First-principles data

Compound & Space group & Case & Theory & Remark & Result \\
\hline
ZnSeF & C2, monoclinic & - & DFT (r2SCAN) & - & r2SCAN gap without the coupling 1.79 eV \\
SrCaMg₄Pt₂ & Pm, monoclinic & - & LDA (VWN) & - & density of states within about 0.4 eV of the Fermi level 0.524 states/eV per atom \\
YPtAl₃ & I4mm, tetragonal & - & DFT (r2SCAN) & - & formation energy -0.89 eV per atom \\
delafossite AgRhO₂ & R3̄m, rhombohedral & at 600 K & DFT (r2SCAN) & - & frequency below which heat is carried in 100 nm grains (50%) 154 cm-1; frequency below which heat is carried in 100 nm grains (90%) 271 cm-1 \\
AsP & P2/m, monoclinic & - & r2SCAN+rVV10 & - & formation energy 0.04 eV per atom \\
Pd₃Bi₂S₂ & I2₁3, cubic & - & DFT (r2SCAN) & metallic, and in good metals electrons carry most of the heat & electronic thermal conductivity by Wiedemann Franz at 300 K 18 W/(m K); bulk over shear modulus 4.76; longitudinal sound speed 3.21 km/s; transverse sound speed 1.30 km/s; mean sound speed 1.47 km/s; Debye temperature 158 K; minimum lattice thermal conductivity 0.42 W/(m K) \\
sulvanite-type Cu₃NbS₄ & - & free holes & HSE06 + spin-orbit coupling & - & highest power factor over relaxation time (300 K) 16 ×10¹⁰ W/(m K² s); highest power factor over relaxation time (600 K) 41 ×10¹⁰ W/(m K² s); highest power factor over relaxation time (900 K) 58 ×10¹⁰ W/(m K² s) \\
Cs₂KGaH₆ & Fm3̄m, cubic & - & hybrid DFT (HSE06) & - & calculated band gap 2.84 eV \\
NiCu2In4 & R-3m & - & SevenNet-0 (machine-learned potential) & - & elastic constant C44 23.24 GPa; Poisson's ratio (Hill average) 0.394; longitudinal speed of sound in a polycrystal 3.496 km/s; transverse speed of sound in a polycrystal 1.461 km/s; elastic Debye temperature 182.1 K \\
Ca₃Cr₃(PO₄)₄ & P1̄, triclinic & - & r2SCAN+U & - & magnetisation 0.14 T \\
Ni3PdTe8 & C2/m & - & r2SCAN+rVV10 & - & mean Bader charge (Ni) 0.08 e; mean Bader charge (Pd) -0.19 e; mean Bader charge (Te) -0.01 e \\
monolayer PtTeSe stacked on monolayer WSe₂ & - & - & r2SCAN+rVV10 & - & binding energy 16.2 meV/Å²; spacing 3.48 Å; interface dipole 0.150 eV \\
Al–Mg–O glass (28.6 at.% Al, 14.3 at.% Mg and 57.1 at.% O) & - & H_O, mean over sites & hybrid DFT (HSE06) & this method failed its lab check; a learned potential made the glass & effective correlation energy U (charge 0) -0.88 eV \\
RaCd2As2 & P-3m1 & (11-20) surface, 9.1 Å film & TM & - & surface electron affinity 3.27 eV \\
TmZrSb & I4/mmm, tetragonal & - & DFT (r2SCAN) & 4f levels left out & calculated band gap 0.00 eV \\
Na on O-terminated diamond(110) & - & - & DFT (r2SCAN) & - & interface energy 0.05 J/m² \\